According to phonons alone in r²SCAN, at 300 K, NaCaCu<sub>2</sub>H<sub>6</sub> [P4/mmm, tetragonal] has an electronic mean free path ℓ at T = 300 K from r²SCAN, with any spin–orbit coupling correction included of 22.8 nm and an intrinsic (phonon-limited) resistivity ρ at 300 K of 9.73 micro-ohm cm.
At the phonons alone in r²SCAN, at 300 K level, ScAl<sub>3</sub> [R-3m, rhombohedral] shows an electronic mean free path ℓ at T = 300 K from r²SCAN, with any spin–orbit coupling correction included of 12.4 nm and an intrinsic (phonon-limited) resistivity ρ at 300 K of 17.20 micro-ohm cm.